First-principles data

r2SCAN with spin–orbit coupling run on Sr5Sn3 (I4/mcm) (remark: The undoped crystal's own electrons and holes change the coefficient by 10 μV/K or more up to 10²¹ per cm³ at 300 K, up to 10²¹ at 600 K and up to 10²¹ at 900 K, and the second set's often at heavier doping and lower temperature too. Those values, of which some even have their sign reversed, hang on the overlap, and on giving electrons and holes the same relaxation time. r2SCAN can close a real gap. HSE06 gives these bands no gap) finished: intrinsic carrier concentration at room temperature = 8.5e+19 per cm³, intrinsic carrier concentration at 600 K = 2e+20 per cm³, intrinsic carrier concentration at 900 K = 3.6e+20 per cm³